SrLa2Rh4As4 (Pmmm)
functional: DFT-r2SCAN
C11: 146 GPa
C12: 58.7 GPa
C13: 61.8 GPa
C22: 180 GPa
C23: 90.4 GPa
C33: 192 GPa

Sr2SnIrO6 (P21/c)
functional: DFT-r2SCAN
C11: 250 GPa
C12: 144 GPa
C13: 133 GPa
C22: 244 GPa
C23: 113 GPa
C33: 283 GPa

Ag3NbSe2S2 (Cmm2)
functional: r²SCAN+rVV10
C44: 6.5 GPa
C55: 6.0 GPa
C66: 22.3 GPa

SmAsS (Pnma)
functional: DFT-r2SCAN
C44: 90.3 GPa
C55: 43.4 GPa
C66: 43.8 GPa

SrSeS2 (C2/c)
functional: r²SCAN+rVV10
remark: elastically unstable
C46: -13.7 GPa

Hf2TiNi2Rh2As4 (Pm)
functional: DFT-r2SCAN
C46: 2.6 GPa

ZrPtGa (P-62m)
functional: DFT-r2SCAN
C11: 278 GPa
C12: 111 GPa
C13: 134 GPa
C33: 221 GPa
C44: 88.0 GPa

C11H12N2OS (P-1)
functional: r²SCAN+rVV10
C44: 3.6 GPa
C55: 8.3 GPa
C66: 9.8 GPa
C14: 0.3 GPa
C15: 0.8 GPa
C16: 4.5 GPa